We ran r2SCAN+rVV10 on interstitial fluorine in ordered ZnTe0.25Se0.75 (space group No. 160) and found that its F binding energy (one added atom) is 2.17 eV, its relaxation volume Ω_rel of an interstitial fluorine atom is 1.7 Å^3 and its change in the cell's net magnetic moment due to a single fluorine interstitial is 0.00 μB.
When interstitial fluorine in Zr2BN (space group No. 63) is calculated with r²SCAN, the F binding energy (one added atom) is 1.85 eV, the relaxation volume Ω_rel of an interstitial fluorine atom is 10.2 Å^3 and the change in the cell's net magnetic moment due to a single fluorine interstitial is 0.00 μB.